Simulation summary

formula  space group  method  remark  result
La2Hf3Te2  I4/mmm  DFT-r2SCAN  -  unit cell volume (Z = 4) 784.8 Å³
SrZn(SeO4)2  R-3  DFT-r2SCAN  -  unit cell volume (hexagonal axes, Z = 3) 461.2 Å³
CrRh6Ga5  Cmmm  DFT-r2SCAN  -  unit cell volume (Z = 2) 326.2 Å³
HgSbS2Br  C2/m  HSE06+D3  -  unit cell volume 483.0 Å³; number of formula units Z 4; volume per atom 24.15 Å³
RbYPuCl6  P-31c  r²SCAN+rVV10  -  unit cell volume (Z = 2) 598.1 Å³
Rh2Ga5  C2/c  PET-OMAD-S (machine-learned potential)  -  unit cell volume (Z = 4) 435.5 Å³
barium zirconate (BaZrO3)  I4/mcm  DFT-PBEsol  -  unit cell volume (Z = 4) 292.8 Å³
Zr4TaC5  I4/m  PET-OMat-S (machine-learned potential)  -  unit cell volume 252.5 Å³; number of formula units Z 2; volume per atom 12.63 Å³
BaCo4Pt2  P-3  DFT-r2SCAN  -  unit cell volume (70 atoms) 1217 Å³
V5CrMn4  P4/mmm  DFT-r2SCAN  -  unit cell volume (Z = 1) 129.5 Å³
SrNiGa2  Cmcm  DFT-PBEsol  -  unit cell volume 318.1 Å³; number of formula units Z 4
K2Au4CdS4  Ibam  PET-MAD-S 1.6 (machine-learned potential)  -  unit cell volume (44 atoms) 1105 Å³; volume per atom 25.12 Å³
MnTe4  P4/mcc  DFT (LDA)  not the ground state  unit cell volume 276.1 Å³; number of formula units Z 2
Pb4SSe2Te  P4/mmm  DFT-PBEsol  -  unit cell volume 232.5 Å³; number of formula units Z 1
Fe3Ni3P2  C2  DFT-r2SCAN  -  unit cell volume (32 atoms) 355.8 Å³; volume per atom 11.12 Å³
LuCo2B2  Fddd  DFT-PBEsol  -  unit cell volume (Z = 8) 453.8 Å³
α-sodium metavanadate  C2/c  SCAN  -  unit cell volume (40 atoms) 543.6 Å³
W3Co3SnGeSi2  Pm  PET-OMat-S (machine-learned potential)  -  unit cell volume (10 atoms) 147.9 Å³
BaFe2PAs  I4mm  DFT-r2SCAN  -  unit cell volume 185.9 Å³; number of formula units Z 2; volume per atom 18.59 Å³
full-Heusler TiRu2Al  -  SevenNet-0 (machine-learned potential)  -  unit cell volume (Z = 4) 227.6 Å³; volume per atom 14.23 Å³
CrCoRuGe  F-43m  DFT-r2SCAN  -  unit cell volume 200.6 Å³; number of formula units Z 4
BNbC2  P3m1  DFT-r2SCAN  -  unit cell volume (8 atoms) 82.62 Å³; volume per atom 10.33 Å³
Ba3Hf2MnO9  P-3m1  PET-OMat-S (machine-learned potential)  -  unit cell volume (Z = 1) 208.8 Å³
Sn2V2CGe3  Pmm2  DFT-HSE06  doubtful: the cell isn't fully relaxed  unit cell volume (8 atoms) 168.6 Å³; volume per atom 21.07 Å³
V2Al2B  Amm2  DFT-PBEsol  -  unit cell volume 263.7 Å³; number of formula units Z 4
NiGeS  Pca21  r²SCAN+rVV10  -  unit cell volume (Z = 4) 175.7 Å³
Na2Cr2TiS6  C2/m  DFT-r2SCAN  -  unit cell volume 424.6 Å³; number of formula units Z 2
platinum (Pt)  Fm-3m  DFT-PBEsol  -  unit cell volume (4 atoms) 60.09 Å³
Rb2NaGaF6  Fm-3m  DFT-r2SCAN  -  unit cell volume (Z = 4) 588.0 Å³; volume per atom 14.70 Å³
Ag7Tl  Fm-3m  DFT-r2SCAN  -  unit cell volume (32 atoms) 582.0 Å³; volume per atom 18.19 Å³
Co2AgCu2  C2/m  DFT-PBEsol  -  unit cell volume (10 atoms) 121.8 Å³
TlO3Br  R3m  DFT-HSE06  -  unit cell volume (hexagonal axes, Z = 3) 289.9 Å³